DFT results

We ran r2SCAN meta-GGA on triclinic VHfCuO5 (#2) and found that its cell volume V is 439.7 Å³, its number of formula units Z is 4 and its volume per atom is 13.74 Å³.
When Rb2PtAs2 (Cmcm) is calculated with r2SCAN meta-GGA, the cell volume V (20 atoms) is 619.6 Å³.
When In5As4Sb (Imm2) is calculated with DFT (PBEsol), the cell volume V is 587.9 Å³ and the number of formula units Z is 2.
We ran vdW-DF-C09 on rhombohedral antimony tritelluride (#166) and found that its cell volume V (hexagonal axes, 15 atoms) is 488.7 Å³.
We ran PET-OMat-S (machine-learned potential) on LiCrGe2O6 (C2/c) and found that its cell volume V is 466.4 Å³, its number of formula units Z is 4 and its volume per atom is 11.66 Å³.
We ran r2SCAN+SOC on rhombohedral TaCaN2 (#166) and found that its cell volume V (hexagonal axes) is 144.1 Å³, its number of formula units Z is 3 and its volume per atom is 12.01 Å³.
When tetragonal MoGd2O6 (#121) is calculated with CHGNet 0.3.0 (machine-learned potential), the cell volume V is 272.4 Å³, the number of formula units Z is 2 and the volume per atom is 15.13 Å³.
When orthorhombic HHgOF (#62) is calculated with r2SCAN meta-GGA, the cell volume V is 209.5 Å³ and the number of atoms in the cell is 16.
We ran r2SCAN meta-GGA on PuWB4 (Pbam) and found that its cell volume V is 257.0 Å³ and its number of formula units Z is 4.
We ran DFT (PBE) on AlB2-type zirconium diboride (#191) and found that its cell volume V (3 atoms) is 30.85 Å³.
We ran vdW-DF3-opt2 on tetragonal Rh4Ir (#87) and found that its cell volume V is 138.6 Å³ and its number of formula units Z is 2.
We ran r2SCAN meta-GGA on orthorhombic NiLaCaN (#63) and found that its cell volume V (16 atoms) is 315.8 Å³.
When monoclinic Al2Ga4As5P (#8) is calculated with r2SCAN meta-GGA, the cell volume V is 536.8 Å³, the number of atoms in the cell is 24 and the volume per atom is 22.37 Å³.
When trigonal Sc5GeTa18S36 (#150) is calculated with r2SCAN+rVV10, the cell volume V (60 atoms) is 1118 Å³ and the volume per atom is 18.64 Å³.
When RbBa2BiO5 (Immm) is calculated with HSE06 hybrid DFT, the cell volume V (18 atoms) is 340.5 Å³ and the volume per atom is 18.92 Å³.
When tetragonal AlInP2 (#115) is calculated with r2SCAN meta-GGA, the cell volume V is 184.0 Å³ and the number of formula units Z is 2.